Calculations on MnAg$_{4}$Sn intermetallic in R3m with DFT (PBEsol) yield a total spin moment per formula unit of 0.00 μB.

With DFT (PBEsol), we obtain for CrNb2CN2 in Immm a total spin moment per formula unit of 0.00 μB.

With DFT (r2SCAN), we obtain for the barium lanthanum vanadium oxide BaLaVO$_{4}$ in Cmcm (remark: another spin order may be lower) a total spin moment per formula unit of 2.00 μB.

Calculations on Ga2SiO5 in Pnnm with optB86b-vdW yield a total spin moment per formula unit of 0.00 μB.

Calculations on Bi$_{2}$SiSe$_{5}$ in C2/m with r²SCAN+rVV10 yield a total spin moment per formula unit of 0.00 μB.

Calculations on PuSbTe in P4/nmm with DFT (LDA) (remark: other calculations of this phase find no net moment) yield a total spin moment per formula unit of 4.86 μB.

With DFT (r2SCAN), we obtain for NaPt in P-6m2 a total spin moment per formula unit of 0.00 μB.

With rev-vdW-DF2, we obtain for the gold chloride AuCl in I4$_{1}$/amd a total spin moment per formula unit of 0.00 μB.

Calculations on Mg$_{3}$Ru$_{2}$In$_{5}$ intermetallic in Pmm2 with DFT (r2SCAN) yield a total spin moment per formula unit of 0.00 μB.

With revTPSS, we obtain for B2 ZrIr a total spin moment per formula unit of 0.00 μB.

With r²SCAN+rVV10, we obtain for PbSbO$_{2}$I in I4mm a total spin moment per formula unit of 0.00 μB.

With r²SCAN+rVV10, we obtain for the titanium ruthenium sulfide Ti$_{7}$RuS$_{24}$ in Cm a total spin moment per formula unit of 0.00 μB.